Calculated properties

- Ba1 Ge3 S9 Sr2 (space group P-1): r2SCAN+rVV10 electrons per atom (filled shells, Ba 5p) 6.0, band centre from the valence band top (filled shells, Ba 5p) -12.07 eV, electrons per atom (filled shells, Ge 4s) 1.2, band centre from the valence band top (filled shells, Ge 4s) -10.07 eV, electrons per atom (filled shells, Ge 4p) 2.2, electrons per atom (filled shells, S 3p) 4.9
- LaTiNbIr2 (space group I-4m2), (103) surface, ending in Ti over Ir: r²SCAN work function 3.4 eV
- CsCl-type LuPd (space group Pm-3m): PET-OMat (a learned potential that was trained on PBE), at its own relaxed structure and not DFT's energy of formation -1.0 eV/atom
- BaAl2Sb2 (space group R-3m): r2SCAN+rVV10 interband onset 1.12 eV, sunlight absorbed by an opaque piece 61 %, daylight through a 10 nm film 33 %, width of hyperbolic range 0.00 eV, mean interband ε2 from 800 to 2500 nm 1.5
- Sr3Au4Zn4 (space group Immm): r²SCAN calculated band gap 0.0 eV
- Ga2 Se5 (space group I4/m), gap: own, wavelength: 800, thickness: 500: r²SCAN calculated height of the onset of absorption above the band gap 0.03 eV, calculated Kane energy of the transition across the least direct gap 2.23 eV, refractive index at 800 nm 3.27, birefringence at 800 nm 0.830
- Cu1 Dy2 Rb1 Se4 (space group Cmcm): r2SCAN+rVV10 electrons per atom (filled shells, Rb 4p) 6.0, band centre from the valence band top (filled shells, Rb 4p) -10.80 eV, electrons per atom (filled shells, Dy 5d) 1.9, electrons per atom (filled shells, Cu 3d) 9.8, band centre from the valence band top (filled shells, Cu 3d) -1.89 eV, electrons per atom (filled shells, Se 4p) 4.8
- Ba1 O6 Pd1 W1(11-22) surface (space group P312), terminated by half a layer of O over O, half a layer of O and BaPdW: r²SCAN calculated gap at face 0.59 eV
- Au2 Cr1 Pd6 (space group C2/m): GGA-PBEsol mean distance from the Cr site to its 12 nearest neighbours 2.752 Å
- Ge1 Ni1 Ru1 Zn1 (space group Pmmm): r²SCAN states at the Fermi level per eV per atom of its element (Ni 3d) 0.44, states at the Fermi level per eV per atom of its element (Ru 4d) 0.61, states at the Fermi level per eV per atom of its element (Zn 3d) 0.011, states at the Fermi level per eV per atom of its element (Ge 4s) 0.063, states at the Fermi level per eV per atom of its element (Ge 4p) 0.27
- C2H3P (space group Cmc21), at 4.5 gigapascals: vdW-DF-C09 lowest optical phonon at the zone centre (negative if imaginary) 95.69 cm⁻¹
- Ca2 Mn2 O2 S1 Se1 (space group P1), neutral O vacancy (site 2 of 2), 32-atom supercell: HSE calculated widest gap near the Fermi level 2.360 eV, calculated gap between filled and empty levels 2.360 eV, net spin moment of the cell 0.000 μB, largest spin moment on one atom 4.208 μB
- Y4Al2O9 (space group P21/c), interstitial Y, in the growth that favours it most: r2SCAN with HSE06 band edges formation energy with Fermi level at valence band top (charge +3) -9.73 eV, formation energy with Fermi level at valence band top (charge +2) -5.00 eV, formation energy with Fermi level at valence band top (charge 0) 5.18 eV, formation energy with Fermi level at valence band top (charge -1) 10.60 eV, formation energy with Fermi level at valence band top (charge -2) 16.30 eV
- TiTa4Nb (space group P-3m1): r²SCAN absorption of a small sphere in water (400 to 700 nm) 18 μm²/μm³, absorption of a small sphere in water (700 to 1350 nm) 3.4 μm²/μm³
- PdCoO2(01-12)/LaYO3(001): r2SCAN+rVV10 (remark: this method failed a lab check: work of separation) work of separation 1.94 J/m²
- Ge1 Ni1 Zr4 (space group P4/mcc): r²SCAN net moment 0.0 μB/atom
- Ag1 Cl6 Pb1 Pu1 (space group P42nm): r2SCAN+U mean Bader charge (Ag) 0.66 e, mean Bader charge (Pb) 1.37 e, mean Bader charge (Pu) 2.08 e, mean Bader charge (Cl) -0.68 e
- Au1 K1 Na1 P1 (space group Ama2): GGA-PBEsol (remark: doubtful) static permittivity 19
- Cl3 Tl1 V1 (space group P63/mmc): r2SCAN + spin-orbit coupling magnetic anisotropy constant -0.083 MJ/m³, magnetic anisotropy energy -0.063 meV per magnetic atom
- Se6 Ta1 Ti2 (space group C2/m): PBEsol+DMFT largest lasting moment of a d shell in the paramagnet 0.120 μB, largest instantaneous moment of a d shell 1.495 μB, mass enhancement of the quasiparticles 1.092
- Ag5 K1 S3 (space group P-62c), S self-interstitial, at the allowed chemical potentials that minimize its formation energy: r2SCAN with HSE06 band edges (remark: further charges may be stable) formation energy with Fermi level at valence band top (charge 0) 0.83 eV, formation energy with Fermi level at valence band top (charge -1) 2.94 eV
- K2PuAl2Sb4 (space group C2/m): r2SCAN+rVV10 largest spin moment within a sphere 4.88 μB
- As2 Au1 Ge1 (space group C2/m): GGA-PBEsol lowest optical phonon at the zone centre (negative if imaginary) 53.68 cm⁻¹
- Na2PdP2O7 (space group C2/c), Pd vacancy: r2SCAN with HSE06 band edges (remark: further charges may be stable) transition level above valence band (-1/-2) 2.23 eV, transition level below conduction band (-1/-2) 1.47 eV